Calculated properties

Task: estimate the r²SCAN+rVV10 result for the (1 0 3) surface of chalcopyrite ZnGeSb2 in I-42d (remark: may be polar).
Answer: surface energy 0.78 J/m2

Task: estimate the r2SCAN result for the (10-11) surface of Rh2AuSn4 in R-3m (outermost layer Sn, subsurface Sn and Rh).
Answer: surface energy 0.89 J/m2